- InSiO3 in #162: LDA calculated energy gap 1.73 eV
- ordered Mg0.5Zn0.5S in #156, 3/3 SL: HISS calculated energy gap 4.20 eV
- Zr2TiRuN4 in #11: GGA-PBEsol calculated energy gap 0.00 eV
- La2LuScO6 in #187: HSEsol calculated energy gap 2.97 eV
- Y2PtSi2 in #12: HSE calculated energy gap 0.00 eV
- Hf3ON in R3m, on the lattice of Hf3CN: r²SCAN calculated energy gap 0.00 eV
- Sr2HFBr2 in P-4m2: HSE calculated energy gap 5.24 eV
- Sc2AsS in #194: HISS calculated energy gap 0.00 eV
- Ba3Sc4O9 in R-3: rVV10 (remark: doubtful: the cell's symmetry or starting geometry may have kept it from a lower structure) calculated energy gap 3.40 eV
- SrVMoO6 in #1: HSE calculated energy gap 2.57 eV
- SrCa4Mg in P4/mmm: r²SCAN calculated energy gap 0.00 eV
- ordered CdSe0.75S0.25 in #31: GW (G0W0 from r²SCAN) calculated energy gap 1.90 eV
- (1 0 0)-oriented MgC2 surface in #136, d_slab = 7.8 Å: GW (G0W0 from r²SCAN) calculated energy gap 5.13 eV
- IF7 in #41: HSE calculated energy gap 4.24 eV
- stannite-type Cu2HgSnSe4: CAM-B3LYP calculated energy gap 2.59 eV; vs experiment: band gap 0.17 eV (tetragonal)
- Ag5S3 in #63: r²SCAN+rVV10 calculated energy gap 0.00 eV
- CsGe2Cl5 in Pmn21: HSE calculated energy gap 3.48 eV
- ScGa3O6 in P-1: HSE calculated energy gap 4.51 eV
- Ra4SrO5 in #87: DD-r²SCANH calculated energy gap 4.35 eV
- Ge3H in #166: r²SCAN+rVV10 calculated energy gap 0.47 eV
- RaBa3SrO(O2)4 in #107: HSE calculated energy gap 3.38 eV
- 2H-SnS2, structure relaxed with r2SCAN+rVV10: mTASK calculated energy gap 2.48 eV; vs experiment: band gap 2.1 eV (n-type)
- KH in #225: HSE calculated energy gap 4.50 eV
- Cr2SnTe5 in #143: r²SCAN+rVV10 calculated energy gap 0.00 eV
- BaHo2O4 in #62: HSE (remark: 4f levels left out) calculated energy gap 4.77 eV
- Zr3Ti3Te4 in Amm2: optB88-vdW calculated energy gap 0.00 eV
- barytocalcite Ba0.5Ca0.5CO3: HSE calculated energy gap 6.72 eV
- Pt8Cu3AgGa4 in #71, under 5 GPa pressure: LDA (VWN) calculated energy gap 0.00 eV
- ilmenite CdSnO3 in #148: DD-r²SCANH with spin-orbit coupling calculated energy gap 3.74 eV; vs experiment: band gap 3.07 eV (ilmenite)
- ZrTa2CN2 in #107: r²SCAN+SOC calculated energy gap 0.00 eV
- SrBiCuS3 in P21/m: r²SCAN calculated energy gap 1.19 eV
- Pu2TeCl2 in #166: HSE calculated energy gap 0.53 eV